{"compound": "tetragonal CsCaCuC4", "space_group": "I-4m2", "method": "r2SCAN", "conventional cell volume [Å³]": 345.4, "number of atoms in the cell": 14}